## Ba(O$_2$)F$_3$ (P$\bar{1}$, triclinic)
r²SCAN+rVV10 results
second-order elastic constant C$_{24}$: 2.3 GPa
second-order elastic constant C$_{25}$: -0.3 GPa
second-order elastic constant C$_{26}$: -1.1 GPa
second-order elastic constant C$_{34}$: 4.9 GPa
second-order elastic constant C$_{35}$: 1.2 GPa
second-order elastic constant C$_{36}$: -2.1 GPa

## Sc$_4$Co$_2$Sn$_5$ (P2/m, monoclinic)
r2SCAN meta-GGA results
second-order elastic constant C$_{44}$: 46.7 GPa
second-order elastic constant C$_{55}$: 45.8 GPa
second-order elastic constant C$_{66}$: 50.9 GPa
second-order elastic constant C$_{15}$: -9.9 GPa
second-order elastic constant C$_{25}$: -1.7 GPa
second-order elastic constant C$_{35}$: -4.0 GPa

## Sr6Ga2RuO12 (C2/m)
r2SCAN meta-GGA results
K/μ: 1.86
longitudinal sound velocity: 6.17 km s⁻¹
transverse acoustic velocity: 3.45 km s⁻¹
average speed of sound: 3.85 km s⁻¹
Debye temperature θ$_D$: 480 K
κ$_L$,min: 1.3 W/m·K

## Rh(111) in contact with Ta-terminated tungsten carbide-structured TaN(0001)
r²SCAN+rVV10 results
remark: this method failed its lab check
separation work: 6.41 J/m2
metal–substrate work of adhesion W$_a$ (not exceeding 2σ_metal): 5.34 J/m2
contact angle: 0 degrees

## Ag2ZnSiO4 (Pc)
HSE06 hybrid DFT results
computed bandgap: 2.24 eV

## YRu$_4$Sn$_6$ (I$\bar{4}$2m, tetragonal), (101) facet, outermost layer half a plane of YSn, subsurface Sn
r2SCAN meta-GGA results
E$_{vac}$ − E$_F$: 4.17 eV

## Li$_2$MgPt$_2$O$_6$ (C2/m, monoclinic)
r2SCAN meta-GGA results
absolute value of the nuclear quadrupole coupling constant of magnesium: 8.38 MHz
highest nuclear quadrupole resonance frequency of magnesium: 2.34 MHz

## C$_{14}$H$_{13}$NO$_6$Zn (P$\bar{1}$, triclinic)
r²SCAN+rVV10 results
shear modulus: 10.8 GPa
Young's modulus of elasticity: 28.6 GPa
Poisson coefficient: 0.33
volumetric mass density: 1.82 g/cc
modulus of hydrostatic compression: 13.7 GPa
universal anisotropic index: 9.3

## Pd$_2$RhSe$_2$ (Ibam, orthorhombic)
HSE06 hybrid DFT results
computed bandgap: 0.00 eV

## YbAg2P2 (P-3m1)
DFT-LDA results
remark: doubtful: it includes the strain energy of another functional's geometry
formation energy per atom: -0.42 eV atom⁻¹

## Fe–Co–Ta–B glass (55 at.% Fe, 24 at.% Co, 5 at.% Ta and 16 at.% B)
r2SCAN meta-GGA results
remark: a learned potential made the glass
c$_v$ (harmonic, 100 K): 0.210 J g⁻¹ K⁻¹
c$_v$ (harmonic, 150 K): 0.293 J g⁻¹ K⁻¹
c$_v$ (harmonic, 200 K): 0.341 J g⁻¹ K⁻¹
c$_v$ (harmonic, 250 K): 0.371 J g⁻¹ K⁻¹
c$_v$ (harmonic, 300 K): 0.390 J g⁻¹ K⁻¹
c$_v$ (harmonic, 400 K): 0.412 J g⁻¹ K⁻¹

## hexagonal Ni$_3$N, (10$\bar{1}$0) plane strained biaxially by -1.2%
DFT (PBEsol) results
electronic DOS in a window of about ±0.2 eV centered on the Fermi energy: 0.579 states/eV per atom
total energy per atom referenced to zero strain: 2.631 meV atom⁻¹
mean biaxial stress (tension positive): -3.834 GPa